Simulation summary

r2SCAN predicts that Ca2Ni3IrGa4 in P-4m2 has a CIELAB lightness L* of 84, a colour parameter a* of 0.00, a b* value of 9 and a C* of 9.
r2SCAN gives Sc5IrAl4 in P4/mmm a CIELAB lightness L* of 81, a colour parameter a* of -1, a b* value of 5 and a C* of 5.
r2SCAN predicts that AgZnSn in C2/m has a CIELAB lightness L* of 89, a colour parameter a* of 0.00, a b* value of 0.00 and a C* of 0.00.
r2SCAN predicts that Ti3NbN in Pm-3m has a CIELAB lightness L* of 79, a colour parameter a* of 0.00, a b* value of 0.00 and a C* of 0.00.
r2SCAN gives Fe5Co3 in Immm a CIELAB lightness L* of 77, a colour parameter a* of 2, a b* value of 1 and a C* of 2.
r2SCAN gives BaAg2Ga2 in I4/mmm a CIELAB lightness L* of 82, a colour parameter a* of 1, a b* value of 4 and a C* of 4.
r2SCAN predicts that CaIrSn3 in I4mm has a CIELAB lightness L* of 78, a colour parameter a* of -1, a b* value of 2 and a C* of 2.
r2SCAN predicts that HfNi6Ga in P4/mmm has a CIELAB lightness L* of 84, a colour parameter a* of 1, a b* value of 6 and a C* of 6.
r2SCAN gives CaCo2Zn in R3m a CIELAB lightness L* of 76, a colour parameter a* of -2, a b* value of 0.00 and a C* of 2.
r2SCAN gives LaMg2AuGe in I4mm a CIELAB lightness L* of 80, a colour parameter a* of 6, a b* value of 2 and a C* of 6.
r2SCAN+rVV10 predicts that LaSbOTe2 in P4/nmm has a CIELAB lightness L* of 76, a colour parameter a* of 0.00, a b* value of 10 and a C* of 10.
r2SCAN predicts that Hf2Rh5Au in Pbam has a CIELAB lightness L* of 74, a colour parameter a* of 0.00, a b* value of -9 and a C* of 9.